Simulation summary

formula	space group	functional	result
SrCaIrSi	R3m, no. 160	r2SCAN+rVV10	ρλ figure of merit along the worst transport axis 38.6 ×10⁻¹⁶ Ω m²
MnIrZn2	I4/mmm	r2SCAN meta-GGA	ρλ figure of merit along the worst transport axis 11.7 ×10⁻¹⁶ Ω m²; degree of spin polarization of the current 28 %